r2SCAN gives the Rh-Ir-Cu compound Rh6Ir2Cu (C2/m, No. 12) an energy above hull of 32 meV/atom, a cohesive energy of 5.63 eV/atom, a states at Fermi level of 1.17 per eV per atom, an unenhanced Sommerfeld coefficient of 24.93 mJ/(mol K²), a density of 14.44 g/cm³ and a formation energy with spin-orbit coupling of 0.005 eV/atom.